{"formula": "monoclinic SnTiO3", "sg": "P2_1/m", "xc": "PET-OMAD-S (machine-learned potential)", "lowest q = 0 optical phonon frequency ν_opt (minus sign if imaginary) [cm-1]": 69.87, "direction-averaged CLTE at 300 K [ppm/°C]": 6.521, "overall Grueneisen parameter (T = 300 K)": 0.357, "isobaric heat capacity at 300 K [J/(mol K)]": 99.40, "entropy at 298.15 K [J/(mol K)]": 116.00}
{"formula": "(010)-oriented orthorhombic MgNi2As surface", "sg": "Cmcm", "case": "9.6 Å slab", "xc": "PBEsol+DMFT", "electronic specific-heat coefficient γ [mJ/(mol K²)]": 4.208}